Q: What does r²SCAN give for AgCu3Cr8Se16 (space group #160)?
A: The selenium 4p occupation number per atom is 4.6 and the centroid of the occupied Se 4p PDOS (E_F = 0) is -3.00 eV.

Q: What does r2SCAN+U and HSE06 give for Ca2MnO4 (space group Cmce)?
A: The highest polar longitudinal optical phonon frequency is 826 cm⁻¹.